{"formula": "Cu3SiO4", "sg": "I-42m", "xc": "hybrid DFT (HSE06)", "computed band gap [eV]": 0.63}
{"formula": "MgFe(CO3)2", "sg": "R-3", "xc": "hybrid DFT (HSE06)", "computed band gap [eV]": 3.73}